Computed values

[GGA-PBEsol] La₂GaTe [No. 123]: volume of the conventional unit cell = 125.2 Å³, number of atoms in the cell = 4, volume per atom = 31.30 Å³
[PET-MAD-S 1.6 (machine-learned potential)] AuAlSb₄O₁₂ [No. 10]: cell volume V = 217.3 Å³, number of formula units Z = 1, volume per atom = 12.07 Å³
[GGA-PBEsol] MnFe₂Ni [No. 123] (remark: doubtful): unit cell volume (4 atoms) = 41.98 Å³, volume per atom = 10.50 Å³
[AM05] nickel germanide [No. 191]: cell volume = 82.28 Å³, number of atoms in the cell = 6
[r²SCAN] phenakite-type Be₂GeO₄: cell volume V (hexagonal axes, 126 atoms) = 1188 Å³
[r²SCAN+D3(BJ)] ScB₃N₄ [No. 12]: conventional cell volume (32 atoms) = 319.1 Å³
[r²SCAN] Sr₃SbN [No. 194]: conventional cell volume = 287.1 Å³, number of atoms in the cell = 10
[GGA-PBEsol] HfZrTiN₃ [No. 186]: conventional cell volume (Z = 2) = 130.4 Å³, volume per atom = 10.87 Å³